Task: estimate the r2SCAN+rVV10 with HSE06 band edges result for F_S in As₂SeS₂ [P2₁/c, no. 14] (atomic position 4e: 0.37, 0.63, 0.38) (remark: further charges may be stable).
Answer: emission bandwidth at 300 K for hole capture by a center of charge -1 0.36 eV

Q: What does r²SCAN give for the chromium manganese aluminum carbide Cr₂Mn₄Al₃C₃ [C2/c, no. 15]?
A: The largest magnetic moment from the spin density integrated over an atomic sphere is 2.67 μ_B, the mean spin splitting ⟨ΔEs⟩ of the filled bands (topmost 1 eV) is 0.042 eV, the average spin splitting in the lowest 1 eV of unoccupied states is 0.038 eV, the highest degree of spin polarisation of an electric current is 10 % and the ΔE (lowest non-altermagnetic order minus lowest altermagnetic order) is 6.7 meV per magnetic atom.

Task: estimate the r²SCAN result for CoRhIO₆ [P3̄1c, no. 163].
Answer: hull distance 109 meV/atom, cohesive energy per atom 3.84 eV atom⁻¹, density 6.44 g/cm^3 and ΔHf (incl. SOC) -0.664 eV atom⁻¹

Q: What does r2SCAN+SOC give for the (101̄1) surface plane of Mg-Zr compound MgZr₂ [C2/m, no. 12] (film thickness 8.2 Å)?
A: The electron work function is 3.8 eV.

Q: What does GGA-PBEsol give for tetragonal rutile VO₂ (+1% uniaxial deformation along [110])?
A: The lowest zone-centre optic mode frequency (negative when imaginary) is -235.0 1/cm.

Q: What does r²SCAN give for the Sr-Ca-Cu compound SrCa₂Cu₉ [R3̄m, no. 166]?
A: The mean atomic volume is 16 Å³ per atom.

Q: What does r2SCAN with HSE06 band edges give for Al_Ge in olivine-type Mg₂GeS₄?
A: The zero-phonon line for electron capture in charge state 0 is 2.76 eV, the Franck–Condon relaxation energy on electron trapping by the 0 charge state is 0.61 eV, the mean phonon energy ħω for electron capture at q = 0 is 35 meV, the lower bound on the Huang–Rhys factor S for electron capture in charge state 0 is 17.2, the classical nonradiative multiphonon (NMP) barrier for electron capture in charge state 0 is 1.90 eV and the Eem (radiative e⁻ capture, initial charge 0) is 2.15 eV.

Q: What does r2SCAN+rVV10 with HSE06 band edges give for Te on Al's site in GaAlTe3 [Cc] (remark: further charges may be stable)?
A: The zero-phonon line for electron capture in charge state 0 is 0.76 eV, the Franck–Condon relaxation energy on electron trapping by the 0 charge state is 0.26 eV, the mean phonon energy ħω for electron capture at q = 0 is 19 meV, the lower bound on the Huang–Rhys factor S for electron capture in charge state 0 is 13.9, the classical nonradiative multiphonon (NMP) barrier for electron capture in charge state 0 is 0.24 eV and the Eem (radiative e⁻ capture, initial charge 0) is 0.50 eV.

Q: What does r²SCAN give for Sc6GaAl3 [P21/m]?
A: The EFG Vzz (Ga) is 0.83 ×10²¹ V/m², the EFG asymmetry parameter η at the Ga site is 0.47, the magnitude of CQ(Ga) is 3.45 MHz and the Ga NQR frequency ν_NQR (highest line) is 1.79 MHz.

Task: estimate the r²SCAN result for the calcium thallium nitride Ca₇Tl₃N₂ [Cmmm, no. 65].
Answer: worst-axis resistivity scaling figure of merit ρ0 × λ 56.7 ×10⁻¹⁶ Ω m²

Q: What does r²SCAN give for BaCa2Ge3O9 [P-1]?
A: The EFG Vzz (Ba) is -15.1 ×10²¹ V/m², the EFG asymmetry parameter η at the Ba site is 0.68, the magnitude of CQ(Ba) is 86.3 MHz and the Ba NQR frequency ν_NQR (highest line) is 46.4 MHz.

Task: estimate the r2SCAN shifted to the HSE06 gap result for the zinc titanium oxide Zn₂TiO₄ [C2/m, no. 12].
Answer: long-wavelength refractive index 2.12, high-frequency relative permittivity 4.48, index of refraction at 589 nm 2.19, zero-frequency electronic birefringence Δn(0) 0.079, birefringence at a wavelength of 589 nm 0.093 and Abbe number 22
In the lab, Zn2TiO4 (Fd-3m) shows a refractive index of 2.17 (at 589 nm).

Task: estimate the HSE result for the strontium indium oxide SrIn₂O₄ [Pnma, no. 62] (-1.6% isotropic strain within the (001) plane).
Answer: calculated lowest direct bandgap 3.660 eV
Experiment gives unstrained SrIn2O4 (tunnel structure, Pnma) a band gap of 3.6 eV.

Task: estimate the r²SCAN result for TiVMoZn [P4mm].
Answer: reflectivity at 450 nm 56 %, reflectivity at 550 nm 58 %, reflectivity at 633 nm 60 % and reflectivity at 650 nm 59 %

Q: What does r²SCAN give for Hf6RhIr5 [C2/m]?
A: The EFG Vzz (Rh) is -10.7 ×10²¹ V/m² and the EFG asymmetry parameter η at the Rh site is 0.19.

Q: What does r2SCAN+rVV10 give for TlCuPuSe₂S [P2₁/m, no. 11]?
A: The Tl 6s orbital occupancy per atom is 1.9, the occupied Tl 6s band center relative to the Fermi level is -4.64 eV, the Tl 6p orbital occupancy per atom is 0.9, the Cu 3d orbital occupancy per atom is 9.7, the occupied Cu 3d band center relative to the Fermi level is -2.39 eV and the Pu 6d orbital occupancy per atom is 2.3.

Task: estimate the GGA-PBEsol result for the lanthanum rhodium sulfide La₃RhS₂ [I4/mmm, no. 139].
Answer: elastic stiffness constant C44 29.70 GPa, Poisson's ratio (Voigt–Reuss–Hill average) 0.307, isotropic aggregate VP 4.412 km s⁻¹, polycrystalline transverse sound velocity 2.329 km s⁻¹ and θD from the mean sound velocity 265.6 K

Task: estimate the r2SCAN+rVV10 result for C₃H₃F₃NNaO₃S [Pnma, no. 62].
Answer: calculated energy band gap 6.4 eV

Q: What does r²SCAN give for the Hf-Cu-Au compound HfCuAu [I4mm, no. 107]?
A: The EFG asymmetry parameter η at the Hf site is 0.00, the EFG Vzz (Cu) is 1.41 ×10²¹ V/m² and the EFG asymmetry parameter η at the Cu site is 0.00.

Q: What does r²SCAN give for AlZr6N4 [Cmcm]?
A: The modulus of rigidity (G) is 113 GPa and the elastic modulus is 282 GPa.

Q: What does r2SCAN+rVV10 give for GdSeAt [Pmmn, no. 59]?
A: The Néel temperature TN is 2.9 K, the MFA critical temperature Tc is 9.0 K, the Curie–Weiss θ is -18 K, the spin-wave bandwidth is 0.95 meV and the maximum magnon velocity is 0.62 km s⁻¹.

Q: What does r²SCAN give for the (1 1 2) surface plane of Ti-Ni-Al compound TiNiAl [Imma, no. 74]?
A: The electron work function is 4.4 eV.

Q: What does r²SCAN give for VAsO₄ [Pnna, no. 52]?
A: The hull distance is 45 meV/atom, the cohesive energy per atom is 5.08 eV atom⁻¹ and the density is 4.40 g/cm^3.

Task: estimate the r²SCAN result for the yttrium titanium silicide Y₂Ti₂Si₃ [C2/c, no. 15].
Answer: calculated energy band gap 0.0 eV